First-principles data

P₂PdS₃Sc₆ (space group C2/m, no. 12) | DFT-r2SCAN | E above hull: 75 meV per atom | cohesive energy: 5.40 eV per atom | density of states at the Fermi level: 0.44 per eV per atom | bare electronic specific heat coefficient γ: 12.5 mJ/(mol K²) | crystallographic density Dx: 4.01 g cm⁻³
NiP₄Si₃ (space group I4̄2m, no. 121) | DFT-r2SCAN | CV,m at 50 K: 19.2 J/(mol K) | CV,m at 100 K: 62.4 J/(mol K) | CV,m at 200 K: 128.8 J/(mol K) | CV,m at 298 K: 160.8 J/(mol K) | CV,m at 600 K: 188.0 J/(mol K) | CV,m at 1000 K: 195.2 J/(mol K)
Mg3ZnSn2 (space group Ibam) | DFT-r2SCAN | E above hull: 102 meV per atom | cohesive energy: 2.29 eV per atom | density of states at the Fermi level: 0.28 per eV per atom | bare electronic specific heat coefficient γ: 3.96 mJ/(mol K²) | crystallographic density Dx: 4.58 g cm⁻³ | heat of formation with spin-orbit effects included: -0.103 eV per atom
B₂NNi₂Sr (space group I4/mmm, no. 139) | DFT-r2SCAN | E above hull: 100 meV per atom | cohesive energy: 5.33 eV per atom | density of states at the Fermi level: 0.53 per eV per atom | bare electronic specific heat coefficient γ: 7.50 mJ/(mol K²) | crystallographic density Dx: 5.94 g cm⁻³